DFT results

1. mercuric sulfide (HgS) (#139): rev-vdW-DF2 cell volume (Z = 2) 84.74 Å³
2. CsSnClI2 (#47): GGA-PBEsol unit-cell volume 203.6 Å³, number of formula units Z 1
3. zirconium(IV) sulfide (ZrS2) (#12): PET-MAD-S 1.6+D3(BJ) (machine-learned potential) unit-cell volume 275.8 Å³, number of formula units Z 4
4. IrCu4Al5 (#123): PET-OMat-S (machine-learned potential) (remark: doubtful: it relaxed to a cell whose proportions differ from the given one's by over 8%) cell volume V (Z = 1) 133.3 Å³
5. fluoroperovskite cesium calcium fluoride: HSE06 hybrid DFT unit cell volume (Z = 1) 93.95 Å³
6. palladosilicide (palladium silicide): revPBE volume of the unit cell 131.8 Å³, number of atoms in the cell 9
7. GdYP2 (#166): PET-OMat-S (machine-learned potential) volume of the unit cell (hexagonal axes, Z = 3) 278.7 Å³
8. Ba2CoTaO6 (#166): r2SCAN+U volume of the conventional unit cell (hexagonal axes, 60 atoms) 799.8 Å³
9. CsSnBiBr6 (#149): HSE06 hybrid DFT volume of the conventional unit cell 406.1 Å³, number of formula units Z 1
10. lead hafnate (PbHfO3) (#46): HSE06 hybrid DFT cell volume (Z = 4) 300.7 Å³
11. ordered SnS0.5Se0.5Te (#12): GGA-PBE unit-cell volume 728.0 Å³, number of atoms in the cell 24
12. europium orthoniobate (EuNbO4) (#141): r2SCAN meta-GGA unit cell volume 364.6 Å³, number of atoms in the cell 24
13. InPS3 (#36): r2SCAN+D3(BJ) unit-cell volume (20 atoms) 416.0 Å³
14. NaSb (#14): HSE06 hybrid DFT unit cell volume (Z = 8) 476.6 Å³
15. SnGe4O9 (#5): r2SCAN+rVV10 cell volume V (Z = 2) 353.9 Å³
16. VCo2Si6 (#164): MACE-MPA-0 (machine-learned potential) unit cell volume (Z = 1) 123.4 Å³
17. CuTaO3 (#167): DFT-LDA unit-cell volume (hexagonal axes, Z = 6) 318.9 Å³
18. AuAg2CuIn12 (#25): r2SCAN meta-GGA unit-cell volume (Z = 1) 391.6 Å³
19. ordered Y2S0.5Te2.5 (#12): GGA-PBEsol volume of the conventional unit cell 621.2 Å³, number of atoms in the cell 20
20. LiSi2N3 (#36): r2SCAN meta-GGA unit cell volume (Z = 4) 232.3 Å³, volume per atom 9.680 Å³
21. Ni3Pt4Cu (P4/mmm): HSE06 hybrid DFT (remark: doubtful) cell volume 108.7 Å³, number of formula units Z 1
22. BaSr2PbO (P4/mmm): GGA-PBEsol volume of the conventional unit cell 144.4 Å³, number of formula units Z 1
23. BaSrSn2Br12 (#166): GGA-PBEsol unit-cell volume (hexagonal axes) 1944 Å³, number of formula units Z 3
24. BaSrHfPtO6 (#8): MACE-MPA-0 (machine-learned potential) unit cell volume (Z = 2) 275.4 Å³
25. NbV2MoS6 (#146): MACE-MPA-0 (machine-learned potential) unit cell volume (hexagonal axes, Z = 3) 508.0 Å³, volume per atom 16.93 Å³
26. Rb2KAt3 (#164): HSE06 hybrid DFT unit-cell volume (6 atoms) 319.7 Å³
27. CaY4N4 (#10): GGA-PBEsol unit-cell volume (36 atoms) 589.3 Å³, volume per atom 16.37 Å³
28. WMo3 (P2/m): PET-MAD-S 1.6 (machine-learned potential) unit cell volume (4 atoms) 63.49 Å³
29. Cu2CoSiS4 (#121): GGA-PBE cell volume V (Z = 2) 284.2 Å³
30. HfZrZnN (C2/m): GGA-PBEsol cell volume V (Z = 4) 245.5 Å³
31. Ga3BP3Sb (#156): r2SCAN meta-GGA volume of the conventional unit cell (8 atoms) 159.6 Å³
32. RbAg2AuS2 (C2/c): r2SCAN meta-GGA unit cell volume (Z = 4) 681.4 Å³